First-principles data

| crystal | functional | remark | pressure P [GPa] |
|---|---|---|---|
| amorphous C57Si22H21 at 2.175 g/cm³ | r²SCAN+rVV10 | a learned potential made the glass | 0.3 |